2D heterostructure BiTeBr/HfS3
functional: r²SCAN+rVV10
E_b: 12.3 meV Å⁻²
interfacial distance: 3.39 Å
interfacial dipole step ΔV: 0.0107 eV

2D heterostructure PtTe2/PtSeTe
functional: r²SCAN+rVV10
E_b: 14.28 meV Å⁻²
interfacial distance: 3.775 Å
interfacial dipole step ΔV: 0.034 eV

2D heterostructure BiOI/HfNCl
functional: r²SCAN+rVV10
E_b: 11.86 meV Å⁻²
interfacial distance: 3.56 Å
interfacial dipole step ΔV: 0.042 eV

2D heterostructure Mo0.5W0.5Te2/PtSTe
functional: r²SCAN+rVV10
E_b: 15.84 meV Å⁻²
interfacial distance: 3.895 Å
interfacial dipole step ΔV: -0.061 eV